Formula & Space group & Theory & Remark & Bulk resistivity at room temperature [μΩ-cm] \\
\hline
YCo2B2 & Fddd & PBEsol & - & 38 \\
Ti3Ag2Ga & P4/mmm & PBEsol & - & 26 \\
yttrium palladium aluminum germanide (YPdAl$_{4}$Ge$_{2}$) & R$\bar{3}$m & r2SCAN & - & 19 \\
La$_{2}$Pd$_{2}$In intermetallic & P4/mbm & r2SCAN & - & 58 \\
HfWN & P31m & r2SCAN & - & 40 \\
AlTi$_{3}$N$_{2}$ MAX phase & - & r2SCAN & - & 64 \\
Zr6ON & R-3 & r2SCAN & - & 63 \\
VTaP2 & Pmc21 & PBEsol & doubtful & 59 \\
Pt$_{3}$Al intermetallic & P$\bar{6}$m2 & PBEsol & - & 6 \\